{"formula": "ZrTiNi2", "sg": "Amm2", "xc": "r2SCAN meta-GGA", "mean Bader basin volume (Zr) [Å³]": 14.0, "mean Bader basin volume (Ti) [Å³]": 11.0, "mean Bader basin volume (Ni) [Å³]": 17.7}
{"formula": "Ca2RhIrO6", "sg": "C2/m", "case": "u: 1.0, j: 0.1, double counting: fixed, bands: r2scan, kelvin: 600", "xc": "r2SCAN+DMFT at 600 K with U = 1 eV, J = 0.1 eV and a fixed double counting, paramagnetic", "paramagnet's gap by DMFT [eV]": 0.0, "mass enhancement by DMFT": 1.01, "paramagnet's largest lasting local moment along one axis by DMFT [μB]": 0.11, "largest instantaneous local moment along one axis by DMFT [μB]": 1.14}
{"formula": "Pbcn W2C(101) on P-3m1 CaZn2As2(0001)", "xc": "r2SCAN+rVV10", "shortest distance across [Å]": 2.20, "interface dipole [eV]": 0.07}
{"formula": "ThH2P2O6", "sg": "P-3m1, no. 164", "xc": "r2SCAN+rVV10", "mean Bader basin volume (Th) [Å³]": 18.6, "mean Bader basin volume (H) [Å³]": 10.2, "mean Bader basin volume (P) [Å³]": 3.6, "mean Bader basin volume (O) [Å³]": 18.0}
{"formula": "AlCuLa2O6", "sg": "R-3, no. 148", "xc": "r2SCAN+U", "theoretical least direct gap [eV]": 1.29, "theoretical band gap with spin-orbit coupling [eV]": 1.20}
{"formula": "IrRu2YB", "sg": "P4/mmm, no. 123", "xc": "r2SCAN meta-GGA", "unscreened plasma energy of free electrons [eV]": 4.61, "least unscreened plasma energy over polarisations [eV]": 3.86, "lowest plasmon [eV]": 13.89, "sunlight absorbed by an opaque piece [%]": 49, "daylight through a 10 nm film [%]": 28, "width of hyperbolic range [eV]": 0.00}
{"formula": "Al4N3As", "sg": "Pmm2, no. 25", "xc": "HSEsol", "volume [Å³ per atom]": 12.4}
{"formula": "BeMgS2", "sg": "I-42d, no. 122", "case": "Tm atom occupying a Mg lattice site", "xc": "r2SCAN with HSE06 band edges", "remark": "further charges may be stable", "zero phonon line (hole capture at charge 0) [eV]": 3.63, "relaxation energy (hole capture at charge 0) [eV]": 0.32, "mean phonon energy (hole capture at charge 0) [meV]": 42, "classical barrier to nonradiative capture (hole capture at charge 0) [eV]": 8.47, "emission peak if radiative (hole capture at charge 0) [eV]": 3.31, "emission width at 300 K (hole capture at charge 0) [eV]": 0.33}
{"formula": "AgCsCl2", "sg": "Cmcm, no. 63", "case": "F atom occupying a Cl lattice site, 4c site at fractional coordinates (0, 0.72, 0.25), growth optimized for forming this defect", "xc": "r2SCAN+rVV10 with HSE06 band edges", "formation energy with Fermi level in mid gap [eV]": 0.15}
{"formula": "non-crystalline B-Mo-W-Si (34 at.% Mo, 16 at.% W and 10 at.% Si, balance B)", "xc": "r2SCAN meta-GGA", "remark": "a learned potential made the glass; this method failed its lab check", "total thermal conductivity (100 K) [W/(m K)]": 1.82, "total thermal conductivity (150 K) [W/(m K)]": 2.58, "total thermal conductivity (200 K) [W/(m K)]": 3.31, "total thermal conductivity (250 K) [W/(m K)]": 4.04, "total thermal conductivity (400 K) [W/(m K)]": 6.25, "total thermal conductivity (500 K) [W/(m K)]": 7.77}
{"formula": "RbNaZn3O4", "sg": "Cm", "xc": "r2SCAN meta-GGA", "bulk modulus [GPa]": 90}
{"formula": "Ge4TeSe3", "sg": "R3m, no. 160", "case": "F atom occupying a Te lattice site", "xc": "DD-RSH-CAM", "transition level below conduction band (+1/0) [eV]": 0.00}